Simulation summary

At the revTPSS level, B2NAs [No. 115] (at 6 GPa) shows a calculated band-gap energy of 0.00 eV.